Computed values

Hf3In3Nb2 [Immm]; r2SCAN; states at the Fermi level per eV per atom of its element (Hf 5d): 0.95; states at the Fermi level per eV per atom of its element (Nb 4d): 0.99; states at the Fermi level per eV per atom of its element (In 5s): 0.021; states at the Fermi level per eV per atom of its element (In 5p): 0.14
Y2Hf4In3N3 [C2/c]; r2SCAN; states at the Fermi level per eV per atom of its element (Y 4d): 0.45; states at the Fermi level per eV per atom of its element (Hf 5d): 0.46; states at the Fermi level per eV per atom of its element (In 5s): 0.035; states at the Fermi level per eV per atom of its element (In 5p): 0.16; states at the Fermi level per eV per atom of its element (N 2p): 0.053